DFT results

An O vacancy (VO) in La2Ag2O2TeSe [#99] (at the defect's most favorable μ limit) was studied in r2SCAN with HSE06 band edges (remark: further charges may be stable), where its defect formation energy at the valence band maximum (q = +2) equals 0.51 eV, its defect formation energy at the valence band maximum (q = +1) equals 1.36 eV and its defect formation energy at the valence band maximum (q = 0) equals 3.16 eV.